First-principles data

Formula & Symmetry & Case & Theory & Remark & Result & experiment \\
\hline
CuSnF5 & #15 & 119Sn Mössbauer spectroscopy & r2SCAN meta-GGA & - & isomer shift (IS) at the Sn site relative to CaSnO3 or SnO2 0.17 mm/s; quadrupole splitting ΔE_Q of Sn -1.31 mm/s; principal EFG component V_zz at the Sn site 15.1 ×10²¹ V/m²; EFG asymmetry (Sn) 0.52 & - \\
PdAgF4 & #14 & - & PBEsol+DMFT & - & largest screened d-shell local moment in the paramagnetic phase 1.603 Bohr magnetons; max. d-shell μ_inst 1.727 Bohr magnetons & - \\
MnRh2Ir & #139 & - & r2SCAN meta-GGA & - & abs(m_spin) on Mn (SOC) 3.73 Bohr magnetons & - \\
Ta4AlC3 MAX phase & - & - & revPBE+D3 & - & formation energy from the elements -0.64 eV per atom & - \\
ordered LiBa0.5Ca0.5P & #164 & for T = 300 K & r2SCAN meta-GGA & - & lattice thermal conductivity along the a axis 1.8 W m⁻¹ K⁻¹; κ_L along b 1.8 W m⁻¹ K⁻¹; κ_L,c 1.1 W m⁻¹ K⁻¹ & - \\
MnIn2TeO8 & Cmmm & - & r2SCAN+U & - & formation energy from the elements -1.62 eV per atom & - \\
MgCo4O8 & C2/m & - & r2SCAN+U & - & Néel temperature 62 K; T_MFA 112 K; Weiss temperature θ_W -54 K; spin wave (SW) bandwidth W_SW 68 meV; speed of the fastest magnons 22 km s⁻¹; spin-wave velocity along the slowest direction 4.1 km s⁻¹ & - \\
C7H5ClN2O3 & P21/c & - & r2SCAN with spin–orbit coupling & - & valence-band spin-splitting energy 0.00 meV; VB spin-splitting coefficient α 0.00 eV Å; conduction-band spin splitting 0.00 meV; spin-splitting coefficient α for conduction electrons 0.00 eV Å & - \\
MgV4O9 & #85 & for T = 300 K & r2SCAN+U & - & cubic anharmonic force as a percentage of the harmonic force at classical thermal displacements 16; 100 × τ_4ph⁻¹/τ_total⁻¹ for heat-carrying modes 18; percent of lattice heat conduction due to interband phonon tunneling 37 & - \\
Ho3Ni6Si2 & #229 & - & r2SCAN meta-GGA & - & compression modulus 133 GPa & - \\
Sc3MoO6 & #148 & - & r2SCAN+U & - & V/N 12.1 Å³/atom & - \\
Li2B2O4(OH)4 & #14 & for T = 300 K & r2SCAN+rVV10 & - & κ_L along b 3.6 W m⁻¹ K⁻¹; κ_L,c 3.5 W m⁻¹ K⁻¹ & - \\
Cs2BeGeSe4 & Fddd & - & r2SCAN+rVV10 shifted to the HSE06 gap & - & n_∞ 2.09; high-frequency dielectric constant ε_∞ 4.38; index of refraction n for 589 nm light 2.18; Δn(λ → ∞) 0.149; optical anisotropy Δn (589 nm) 0.169; V_d 16 & - \\
AgInTe2 & I-42d & - & HSEsol & - & cell parameter a 6.438 Å; unit-cell edge length c 12.670 Å & a = 6.42, c = 12.59 Å (chalcopyrite, 298 K) \\
Ta5Fe & #12 & - & r2SCAN meta-GGA & metallic, and in good metals electrons carry most of the heat & B/G ratio 3.02; longitudinal sound velocity 4.20 km s⁻¹; S-wave velocity V_S 2.01 km s⁻¹; average elastic wave velocity v_m 2.26 km s⁻¹; Debye temperature T_D 263 K; minimum lattice contribution to the thermal conductivity 0.70 W m⁻¹ K⁻¹ & - \\
TbAl2Ge2 & #164 & - & r2SCAN meta-GGA & 4f levels left out & theoretical band-gap energy 0.00 eV & - \\
LiPbMnCl6 & P-31c & - & r2SCAN+U & - & unscreened plasma frequency 0.75 eV; square root of the mean-square Fermi velocity 1.14 ×10⁵ m/s; product of resistivity and mean free path 111 ×10⁻¹⁶ Ω m²; smallest principal plasma frequency 0.65 eV; largest principal plasma frequency 0.92 eV; ρλ along the most favorable axis 74.7 ×10⁻¹⁶ Ω m² & - \\
MgNiMn3O8 & #166 & - & r2SCAN+U & - & density 4.47 g/cm3; energy relative to the most stable decomposition products 43 meV atom⁻¹ & - \\
V3Mn4Si & #166 & - & PBEsol+DMFT & - & largest screened d-shell local moment in the paramagnetic phase 0.328 Bohr magnetons; max. d-shell μ_inst 1.899 Bohr magnetons; QP mass enhancement 1.376 & - \\
Cd3O2Cl2 & #14 & - & r2SCAN meta-GGA & - & dE_g/dP 24.4 meV/GPa; theoretical change in band gap per unit volumetric strain -1.81 eV; theoretical V(∂E_g^dir/∂V) -2.25 eV; B 74.3 GPa & - \\
K3TeO4Cl & #215 & - & DFT (PBEsol) & - & Voigt–Reuss–Hill shear modulus 11.93 GPa; Hill-averaged Young's modulus 30.67 GPa; elastic stiffness coefficient c11 44.86 GPa; elastic stiffness coefficient c12 13.27 GPa; elastic stiffness coefficient c44 9.88 GPa & - \\
ordered Si0.5Ge0.25Sn0.25 & #42 & ε_[001] = +1.5%, uniaxial & DFT (PBEsol) & - & V/N 25.4 Å³/atom & - \\
C4H8ClN & P21/c & - & r2SCAN+rVV10 & - & Bader partial charge averaged over H sites 0.24 e; Bader partial charge averaged over N sites -1.16 e; Bader partial charge averaged over Cl sites -0.77 e & - \\
ilmenite-type MnGeO3 & #148 & - & derived from displacements and Berry phases for the dielectric response (r2SCAN+U) & - & lowest polar transverse optical phonon frequency ω_TO 205 cm-1 & - \\
amorphous Sb9Te54Se37 & - & - & r2SCAN+rVV10 & - & density 5.374 g/cm3; Young's modulus (Y) 17.992 GPa; mean coordination 2.229; average bond length d_avg 2.686 Å & - \\
MnPdTe3 & #6 & - & r2SCAN+rVV10 & - & Fermi-level DOS projected onto Mn 3d orbitals (per eV per Mn atom) 0.25; Fermi-level DOS projected onto Pd 4d orbitals (per eV per Pd atom) 0.22; Fermi-level DOS projected onto Te 5s orbitals (per eV per Te atom) 0.018; Fermi-level DOS projected onto Te 5p orbitals (per eV per Te atom) 0.47 & - \\
Hf3Cu4Ga4 & #71 & - & r2SCAN meta-GGA & - & unscreened Drude plasma frequency ħω_p 3.54 eV; lowest principal unscreened plasma frequency 3.21 eV; lowest plasmon frequency 15.60 eV; solar absorptance α_s (opaque) 45 %; visible transmittance T_vis at a film thickness of 10 nm 25 %; hyperbolic window width 0.00 eV & - \\
NbW2AlC2 & #194 & constrained to the ZrW2AlC2 lattice & r2SCAN meta-GGA & - & average nearest-neighbor distance 2.269 Å; ⟨d⟩ from the Nb site to its 6 NNs 2.242 Å & - \\
ZrTiCSb & #164 & - & r2SCAN meta-GGA & - & Bader partial charge averaged over Zr sites 1.62 e; Bader partial charge averaged over Ti sites 1.51 e; Bader partial charge averaged over C sites -2.14 e; Bader partial charge averaged over Sb sites -0.99 e & - \\
Ca2PbTiO6 & R3 & - & r2SCAN meta-GGA & - & formation energy from the elements -2.65 eV per atom & - \\
Rb2Pu2VSe6 & #12 & - & r2SCAN+rVV10 & - & abs(m_spin) on Pu (SOC) 4.22 Bohr magnetons; abs(m_spin) on V (SOC) 2.15 Bohr magnetons; spin contribution to the total magnetic moment with SOC 10.74 μB per formula unit & - \\
monoclinic SrNb2O6 & - & holes & HSE06 with spin–orbit coupling & The holes are so heavy that they may hop rather than move in bands, which the calculation assumes & maximum power factor divided by relaxation time at 300 K 12 ×10¹⁰ W/(m K² s); maximum power factor divided by relaxation time at 600 K 14 ×10¹⁰ W/(m K² s); maximum power factor divided by relaxation time at 900 K 14 ×10¹⁰ W/(m K² s) & - \\